{"formula": "La2YSi6N11", "sg": "#100", "xc": "r²SCAN", "unit cell volume (Z = 2) [Å³]": 492.8, "volume per atom [Å³]": 12.32}
{"formula": "LaCoAl6", "sg": "#123", "xc": "LAK", "unit cell volume (8 atoms) [Å³]": 150.3}